[r2SCAN+rVV10] rhombohedral KTbS2 in R-3m (remark: without LO-TO splitting): ω_max(Γ) = 278 1/cm
[DFT-r2SCAN] monoclinic PdAuSe4 in C2/m: shortest Au–Se distance = 2.51 Å, shortest Pd–Se distance = 2.53 Å
[HSE06+SOC] orthorhombic GeS in Pnma, electrons: thermoelectric power at 900 K and a carrier density of 1e+18 cm⁻³ = -707 μV/K, thermoelectric power at 900 K and a carrier density of 1e+19 cm⁻³ = -509 μV/K, thermoelectric power at 900 K and a carrier density of 1e+20 cm⁻³ = -312 μV/K, thermoelectric power at 900 K and a carrier density of 1e+21 cm⁻³ = -128 μV/K
[rVV10] hexagonal WHf3Se8 in P-6m2: lowest optical-branch frequency at the BZ center (negative for an imaginary mode) = 10.50 1/cm
[r2SCAN+rVV10] tetragonal SrTh5Sb3 in I4/mmm: ρ = 9.55 g cm⁻³, energy above the convex hull of competing phases = 47 meV atom⁻¹, cohesive energy = 5.44 eV per atom
[r2SCAN with HSE06 band edges] tetragonal Be2SeS in I-42d, S self-interstitial, defect formation energy minimized over growth conditions: defect formation energy with E_F halfway between the VBM and CBM = 4.00 eV
[DFT-r2SCAN] orthorhombic RhIr4 in Immm: ρ = 20.55 g cm⁻³, energy above the convex hull of competing phases = 5 meV atom⁻¹, cohesive energy = 6.77 eV per atom, DOS at the Fermi level = 0.99 per eV per atom
[DFT-r2SCAN] monoclinic La6Ir3Sb in P21/m: DOS at E_F with SOC = 0.62 per eV per atom
[r2SCAN+rVV10] triclinic C18H12CuN6S4 in P-1: average Bader charge of Cu = 0.66 e, average Bader charge of C = 0.31 e, average Bader charge of N = -1.31 e, average Bader charge of H = 0.19 e, average Bader charge of S = -0.16 e
[DFT-r2SCAN] BaLa2Mg in P4mm: net magnetization = 0.21 μB per atom
[r2SCAN+U] CoSnO3 in R3c, at 300 K: cubic anharmonic force as a percentage of the harmonic force at classical thermal displacements = 15, percent of heat-carrying phonon scattering due to four-phonon processes = 5, percentage of lattice thermal conductivity from wave-like tunnelling = 2
[r2SCAN+rVV10] silicon-arsenic-tellurium-selenium glass (18 at.% Si, 19 at.% As, 18 at.% Te and 45 at.% Se) (remark: a learned potential made the glass): harmonic heat capacity at 100 K = 0.207 J/(g K), harmonic heat capacity at 150 K = 0.248 J/(g K), harmonic heat capacity at 200 K = 0.272 J/(g K), harmonic heat capacity at 250 K = 0.287 J/(g K), harmonic heat capacity at 300 K = 0.296 J/(g K), harmonic heat capacity at 400 K = 0.306 J/(g K)
[DFT-r2SCAN] tetragonal BaNiSe2 in P4/nmm: volume dependence of the magnetic moment, ∂ln m/∂ln V = 2.87, bulk modulus under hydrostatic loading = 42.5 GPa
[rVV10] trigonal Sn3S2Se4 in P3m1, ε_[0001] = +1%, uniaxial: lowest optical-branch frequency at the BZ center (negative for an imaginary mode) = 20.20 1/cm
[DFT-r2SCAN] arsenic-sulfur glass (39 at.% As and 61 at.% S) (remark: a learned potential made the glass): static dielectric constant ε_0 = 8.197
[HISS] orthorhombic TiWB2 in Pmc21, (010)-oriented surface, 13.4 Å thin film: vacuum work function = 4.48 eV